Ga2Al3 in R-3m, (10-11) surface, 7.5 Å film; r²SCAN; surface energy per unit area: 0.72 J/m²
hexagonal Ba3Sr4(BO3)3F5 in P6_3mc; r²SCAN; powder SHG coefficient: 0.27 pm/V; maximum SHG coefficient d for parallel pump and harmonic polarizations: 0.32 pm/V; Miller coefficient: 0.043 pm/V
orthorhombic Ba2Cu5Al5 in Amm2; r²SCAN; ε″ (interband, 3 eV): 13; ε″ (interband, 5 eV): 5.5
tetragonal HfGeTe in P4/nmm; r²SCAN + SOC (remark: The undoped crystal's own electrons and holes change the coefficient by 10 μV/K or more up to 10²¹ per cm³ at 300 K, up to 10²¹ at 600 K and up to 10²¹ at 900 K, and the second set's often at heavier doping and lower temperature too. Those values, of which some even have their sign reversed, hang on the overlap, and on giving electrons and holes the same relaxation time. r2SCAN can close a real gap. HSE06 gives these bands no gap); Seebeck coefficient S (undoped, DOS scattering, 600 K): 10 μV K⁻¹; Seebeck coefficient S (undoped, DOS scattering, 900 K): 17 μV K⁻¹
monoclinic HoScO2Se in P2_1/m; r²SCAN; scandium electric field gradient (Vzz): 4.12 ×10²¹ V/m²; Sc-site field-gradient asymmetry parameter: 0.57; magnitude of the Sc quadrupole coupling constant: 21.9 MHz; highest nuclear quadrupole resonance frequency of scandium: 4.53 MHz; selenium electric field gradient (Vzz): 4.16 ×10²¹ V/m²; Se-site field-gradient asymmetry parameter: 0.62
CoAl(110)/molybdenum disilicide-structured MoSi2(001); r²SCAN+rVV10; reversible work per unit area to separate the interface into two free surfaces: 3.74 J/m²; work of adhesion (limited to the metal's work of cohesion): 3.74 J/m²; contact angle θ: 66 deg; interfacial distance: 1.85 Å
lutetium nickelate perovskite in P2_1/c; r²SCAN; total magnetic moment per atom: 0.20 μB/atom
tetragonal Ni5Zn4Al in P4/mmm; r²SCAN; shear modulus μ: 63.1 GPa; tensile modulus: 169 GPa; Poisson ratio: 0.34; ρ: 8.32 g/cm^3; bulk modulus under hydrostatic loading: 171 GPa; A^U: 4.8
monoclinic ZrTi5C3 in C2/m; r²SCAN; intraband plasma energy at the r2SCAN level: 3.07 eV; r2SCAN resistivity of a square wire of width 8 nm at room temperature: 56.4 micro-ohm cm; r2SCAN electron-phonon resistivity at 77 K in the Ziman approximation: 3.50 micro-ohm cm; Drude mean free time of electrons at room temperature from the r2SCAN functional: 12.4 fs; temperature coefficient of the phonon-limited resistivity at room temperature in r2SCAN: 0.430 % per K; resistivity anisotropy ρ_max/ρ_min: 1.45
tetragonal Hg4CdTeSe4 in I-4m2; r²SCAN+rVV10; elongation of the equilibrium crystal habit: 1; equilibrium morphology flatness: 1.26; surface area fraction of the dominant form on the equilibrium crystal shape: 27 %; weighted surface energy γ̄ (Wulff shape): 0.29 J/m²; nanoparticle formation energy (size 5 nm): -0.235 eV per atom; sphericity Ψ of the equilibrium particle shape: 0.92
tetragonal Ba2YO3F in P4/nmm, valence-band holes; r²SCAN + SOC; S (900 K, doping 1e+18 cm⁻³): 789 μV K⁻¹; S (900 K, doping 1e+19 cm⁻³): 591 μV K⁻¹; S (900 K, doping 1e+20 cm⁻³): 394 μV K⁻¹; S (900 K, doping 1e+21 cm⁻³): 206 μV K⁻¹
β-LiRhO2; r²SCAN; effective longitudinal optical phonon frequency: 54 meV
MgIn2Te2Se2 in C2; HSE06 + SOC; intrinsic thermopower at 900 K: -490 μV K⁻¹
monoclinic Ba(ClO3)2·H2O in C2/c, F-on-O substitution (F_O), Wyckoff position 4e at (0, 0.8, 0.25); HSE06 (remark: further charges may be stable); donor level (+/0) above Ev: 3.06 eV; donor level (+/0) below Ec: 4.04 eV; acceptor level (0/−) above Ev: 3.61 eV; acceptor level (0/−) below Ec: 3.49 eV
(10-10) trigonal Sr2CaAg3 surface in P-3m1, 13.9 Å thick layer; r²SCAN+SOC (remark: doubtful: it includes the strain energy of another functional's geometry); surface energy per unit area: 0.64 J/m²
(110) chalcopyrite copper indium telluride surface; r²SCAN+rVV10; surface ionization potential: 4.83 eV
hexagonal Ba3YIr2O9; r²SCAN; shear modulus μ: 46.6 GPa; tensile modulus: 125 GPa; Poisson ratio: 0.34; ρ: 7.84 g/cm^3; bulk modulus under hydrostatic loading: 133 GPa; A^U: 0.38
(311) B1 cadmium(II) sulfide surface, outermost layer half a layer of S, subsurface Cd; r²SCAN; surface energy per unit area: 0.49 J/m²
trigonal PbPtTeO6 in P-31c; r²SCAN; energy separation ΔE to the next valence band: 0.03 eV
HgAl2Te4 in I-4, electrons; HSE06 + SOC; S (600 K, doping 1e+18 cm⁻³): -527 μV K⁻¹; S (600 K, doping 1e+19 cm⁻³): -332 μV K⁻¹; S (600 K, doping 1e+20 cm⁻³): -155 μV K⁻¹; S (600 K, doping 1e+21 cm⁻³): -45 μV K⁻¹
Sb17Te51Se32 glass (at.%); r²SCAN with HSE06's shift (remark: a learned potential made the glass); optical constant n at 1550 nm: 4.478
rhombohedral Sr2Sn2Te in R-3m; r²SCAN; heat of formation: -1.16 eV per atom
triclinic Ca3CoRhO6 in P-1; HSE06; theoretical band gap: 1.61 eV
Tl2Np3TeO12 in P-1; r²SCAN+U; average Bader volume of Tl: 36.2 Å^3; average Bader volume of Np: 15.3 Å^3; average Bader volume of Te: 8.5 Å^3; average Bader volume of O: 16.3 Å^3